DFT results

When Al_Cu in CuHg2AlTe4 [Pmn21, No. 31] (in the growth regime where the defect forms most readily) is calculated with r²SCAN+rVV10 with HSE06 band edges (remark: further charges may be stable), the E_form (EF at midgap) is 0.95 eV. When Er vacancy in NaErO2 [C2/c] (site 4e at 0 0.31 0.25, in the growth that favours it most) is calculated with r²SCAN with HSE06 band edges (remark: further charges may be stable), the E_form (EF at midgap) is 0.49 eV. When N on S's site in orthorhombic GeS [Pnma] (in the growth that favours it most) is calculated with r²SCAN+rVV10 with HSE06 band edges, the E_form (EF at midgap) is 1.69 eV. We ran r²SCAN with HSE06 band edges on interstitial Mn in wurtzite GaN [P63mc] (in the growth that favours it most) and found that its E_form (EF at midgap) is 4.21 eV. When Sn_Bi in BiSnSbO6 [P-31c, No. 163] (in the growth regime where the defect forms most readily) is calculated with r²SCAN with HSE06 band edges (remark: further charges may be stable), the E_form (EF at midgap) is 1.60 eV. We ran r²SCAN+rVV10 with HSE06 band edges on V_Ba in BaAgAs [P63/mmc, No. 194] (in the growth regime where the defect forms most readily) and found that its E_form (EF at midgap) is 0.71 eV. We ran r²SCAN with HSE06 band edges on V_Se in AgAl3As2Se2 [P-4m2, No. 115] (in the growth regime where the defect forms most readily) and found that its E_form (EF at midgap) is 1.80 eV. When Pm_Cu in CuZn2AlSe4 [I-42m, No. 121] (in the growth regime where the defect forms most readily) is calculated with r²SCAN with HSE06 band edges, the E_form (EF at midgap) is 3.05 eV. When V_N in lithium azide (LiN3) [C2/m, No. 12] (Wyckoff 2d, x = 0, y = 0.5, z = 0.5, chemical potentials from the competing phases the host would decompose into) is calculated with r²SCAN with HSE06 band edges, the E_form (EF at midgap) is -0.29 eV. We ran r²SCAN with HSE06 band edges on Pr on Cu's site in CuMgVO4 [Cmcm] (in the growth that favours it most) (remark: further charges may be stable) and found that its E_form (EF at midgap) is 3.99 eV. When V_Te in 2H-tungsten telluride [P63/mmc, No. 194] (in the growth regime where the defect forms most readily) is calculated with r²SCAN+rVV10 with HSE06 band edges, the E_form (EF at midgap) is 2.76 eV. When V_O in C8H13CdCl2N5O4 [P-1, No. 2] (2i, frac. coords. 0.45 0.95 0.71, atomic μ fixed by the host's decomposition phases) is calculated with r²SCAN+rVV10 with HSE06 band edges (remark: Its formation energy is below zero at every Fermi level, so either the crystal takes up this defect in bulk, or a competing phase that would limit it isn't listed), the E_form (EF at midgap) is -0.32 eV. We ran r²SCAN with HSE06 band edges on Li_Mg in ordered Mg0.5Hg0.5O [R-3m, No. 166] (in equilibrium with the competing phases the host would decompose into) (remark: further charges may be stable) and found that its E_form (EF at midgap) is 1.49 eV. When Al_i in rutile titania [P42/mnm, No. 136] (in the growth regime where the defect forms most readily) is calculated with r²SCAN with HSE06 band edges (remark: further charges may be stable), the E_form (EF at midgap) is -2.87 eV. When F_Se in ordered MgTe0.5Se0.5 [Cm, No. 8] (under growth conditions most conducive to the defect, on the 2a site at (0.93, 0, 0.29)) is calculated with r²SCAN+rVV10 with HSE06 band edges, the E_form (EF at midgap) is 1.17 eV. We ran r²SCAN with HSE06 band edges on P_Si in Sr3Ga3SbSi2O14 [P321, No. 150] (in the growth regime where the defect forms most readily) (remark: further charges may be stable) and found that its E_form (EF at midgap) is -0.40 eV. We ran r²SCAN with HSE06 band edges on Al_Mg in tetragonal strontium magnesium molybdate (in the growth regime where the defect forms most readily) (remark: further charges may be stable) and found that its E_form (EF at midgap) is -1.42 eV. We ran r²SCAN with HSE06 band edges on C_Si in hexagonal diamond silicon [P63/mmc, No. 194] (in the growth regime where the defect forms most readily) and found that its E_form (EF at midgap) is 2.14 eV. We ran r²SCAN+rVV10 with HSE06 band edges on Sr_Ag in AgAlTeSe [I212121, No. 24] (in the growth regime where the defect forms most readily) and found that its E_form (EF at midgap) is 1.52 eV. When V_O in γ-BiBO [P21/c, No. 14] (4e site at (0.19, 0.53, 0.32), most favorable growth conditions for the defect) is calculated with r²SCAN with HSE06 band edges (remark: further charges may be stable), the E_form (EF at midgap) is 0.74 eV. When V_Cu in Tb3CuSnS7 [P63, No. 173] (in the growth regime where the defect forms most readily) is calculated with r²SCAN with HSE06 band edges, the E_form (EF at midgap) is 0.46 eV. When La_Sr in double perovskite strontium yttrium tantalate (in the growth regime where the defect forms most readily) is calculated with r²SCAN with HSE06 band edges (remark: further charges may be stable), the E_form (EF at midgap) is -1.48 eV. We ran r²SCAN with HSE06 band edges on Ga_Al in GaAlO3 [Pna21, No. 33] (under growth conditions most conducive to the defect, on the 4a site at (0.19, 0.16, 0.41)) and found that its E_form (EF at midgap) is 0.05 eV. We ran r²SCAN with HSE06 band edges on Na_Ca in Ca4P6O19 [P-1, No. 2] (2i site, fractional coordinates 0.19, 0.01, 0.63, growth regime where this defect forms most readily) (remark: further charges may be stable) and found that its E_form (EF at midgap) is -0.69 eV.